formula	symmetry	case	functional	remark	result
Cu2PbTe3	Imm2	-	DFT-PBEsol	-	softest optical mode frequency at q = 0 (negative if unstable) 32.61 cm^-1
fresnoite-type TiBa2Ge2O8	P4bm, tetragonal	-	DFT (r2SCAN)	signs depend on the cell's orientation	51 component of the linear electro-optic tensor r 5.96 pm/V; 13 component of the linear electro-optic tensor r 2.81 pm/V; 33 component of the linear electro-optic tensor r -0.79 pm/V
orthorhombic Zr2Se3S	Pmn2_1, orthorhombic	-	r²SCAN+rVV10 and r²SCAN	-	electron–LO-phonon coupling constant α_e 1.62; electron polaron binding energy 46 meV; m*_pol (electron) 1.1 m₀; α_h 1.02; polaronic binding energy of a hole 30 meV; m_pol (holes) 0.43 m₀
La3CoIn	C2/m	-	DFT (r2SCAN)	-	density of states at the Fermi level 0.75 per eV per atom
Ta1.875Ru1.125N5	Cmcm, orthorhombic	random alloy	DFT (r2SCAN)	One of its two starts of the spins gave no result, and may have been far lower, so its energies are only upper limits	volume per atom 12.5 A^3/atom
triclinic C10H10CuN2O4	P-1, triclinic	-	hybrid DFT (HSE06)	-	theoretical lowest direct bandgap 3.92 eV
rhombohedral Al8Ca3Sr	R3m, rhombohedral	-	DFT (r2SCAN)	-	elastic modulus c11 118 GPa; elastic modulus c12 28.1 GPa; elastic modulus c13 28.4 GPa; elastic modulus c33 117 GPa; elastic modulus c44 44.3 GPa; elastic modulus c14 -0.2 GPa
trigonal GaAl2Pt9	P-3m1, trigonal	-	DFT (r2SCAN)	-	ρ_calc 17.59 g/cm^3; ⟨d_NN⟩ 2.742 Å; a-axis length 5.511 Å; length of lattice vector c 6.744 Å; mean interatomic distance between aluminum and its 12 nearest neighbouring atoms 2.752 Å; mean interatomic distance between gallium and its 12 nearest neighbouring atoms 2.761 Å